First-principles data

## orthorhombic VRuPtAu (Pmmm, #47)
PBEsol results
cell volume V (Z = 1): 57.83 Å³

## orthorhombic KLaHf2O6 (Amm2, #38)
SevenNet-l3i5 (machine-learned potential) results
conventional cell volume: 282.7 Å³
number of atoms in the cell: 20
volume per atom: 14.14 Å³

## Cu3SbTe4 (I-42m)
HSE06 results
volume of the conventional unit cell: 450.6 Å³
number of atoms in the cell: 16

## rhombohedral CaAl2ZrO6 (R32, #155)
SevenNet-l3i5 (machine-learned potential) results
volume of the unit cell (hexagonal axes, 30 atoms): 302.1 Å³